Calculated properties

r²SCAN predicts that YPdF6 (P-1, #2) has an elastic constant C11 of 23.2 GPa, an elastic constant C12 of 4.8 GPa, an elastic constant C13 of 17.5 GPa, an elastic constant C22 of 35.2 GPa, an elastic constant C23 of 26.5 GPa and an elastic constant C33 of 63.0 GPa. r²SCAN predicts that LaScIn2 (Fm-3m) has an interband contribution to ε2 at 3 eV of 12 and an interband contribution to ε2 at 5 eV of 10.